DFT results

crystal; space group; case; theory; remark; result
monoclinic Au2 Pd8 Te1 (1 0 0); C2/m; 6.9 Å film; BLYP; -; average DOS within approximately ±0.2 eV of the Fermi level 0.755 states/eV per atom
hexagonal cobalt carbodiimide; P63/mmc; -3% biaxial strain in the (0001) plane; DFT-LDA; -; "average DOS within approximately ±0.2 eV of the Fermi level 0.341 states/eV per atom; E_strained − E_unstrained 12.20 meV per atom; average in-plane stress (tensile positive) -8.048 GPa"
tetragonal Nb4 Si1 Zn1 (1 0 1); P4/mcc; 3.9 Å film; DFT (PBEsol); -; average DOS within approximately ±0.2 eV of the Fermi level 0.767 states/eV per atom
orthorhombic C1 Pb2 Sn1; Ama2; +0.5% biaxial strain in the (001) plane; GAM; -; average DOS within approximately ±0.2 eV of the Fermi level 0.327 states/eV per atom
Ag2CuSn; Pmmm; -; r2SCAN meta-GGA; -; "average DOS within approximately ±0.2 eV of the Fermi level 0.287 states/eV per atom; mean Fermi speed 11.69 10⁵ m/s; orientationally averaged unscreened plasma frequency 8.241 eV; orientation-averaged ρλ product 8.967 10⁻¹⁶ Ω m²"
Al2In2SbTe3; Imm2; -; DFT-LDA; -; average DOS within approximately ±0.2 eV of the Fermi level 0.337 states/eV per atom
Fe3CuO; Pm-3m; -; DFT-LDA; -; "average DOS within approximately ±0.2 eV of the Fermi level 0.942 states/eV per atom; spin polarisation in the vicinity of the Fermi level -46.54 %; largest on-site spin moment 1.911 Bohr magnetons"
Y4Au3Zn; P4/mmm; -1% biaxial strain in the (001) plane; DFT (PBEsol); -; "average DOS within approximately ±0.2 eV of the Fermi level 0.670 states/eV per atom; E_strained − E_unstrained 1.673 meV per atom; average in-plane stress (tensile positive) -1.216 GPa"
Co4Pt5Cu; P4/mmm; +1% biaxial strain in the (001) plane; GAM; -; "average DOS within approximately ±0.2 eV of the Fermi level 1.039 states/eV per atom; spin polarisation in the vicinity of the Fermi level -71.81 %; largest on-site spin moment 2.098 Bohr magnetons"
monoclinic Ag2 La2 O5 (1 0 0); C2/m; 12.3 Å film; r2SCAN+D3(BJ); -; average DOS within approximately ±0.2 eV of the Fermi level 0.274 states/eV per atom
Cs2NaZnF6; Fm-3m; at 4 GPa; OFR2; doubtful: the average over energy may be far from the value at the Fermi level itself, and can even change the other way; average DOS within approximately ±0.2 eV of the Fermi level 0.893 states/eV per atom
tetragonal Lu1 Sc1 Se2; P4/mmm; -; r2SCAN meta-GGA; -; "average DOS within approximately ±0.2 eV of the Fermi level 0.540 states/eV per atom; mean Fermi speed 6.975 10⁵ m/s; orientationally averaged unscreened plasma frequency 6.272 eV; ħω_p,ab 6.286 eV; intraband plasma energy for polarisation parallel to the c axis 6.243 eV; orientation-averaged ρλ product 9.753 10⁻¹⁶ Ω m²"
cubic Ag1 Mg1 Pd1 Zr1 (1 1 0); F-43m; 9.3 Å film; r2SCAN meta-GGA; -; average DOS within approximately ±0.2 eV of the Fermi level 0.617 states/eV per atom
orthorhombic Nb1 Pt2; Immm; -; r2SCAN+D3(BJ)+SOC; -; "average DOS within approximately ±0.2 eV of the Fermi level 0.518 states/eV per atom; mean Fermi speed 6.228 10⁵ m/s"
Au2PSe4; I-42m; -; HSE06 hybrid DFT; -; average DOS within approximately ±0.2 eV of the Fermi level 0.666 states/eV per atom
hexagonal N2 Te1 Zr2; P63/mmc; -; DFT (PBEsol); -; average DOS within approximately ±0.2 eV of the Fermi level 0.121 states/eV per atom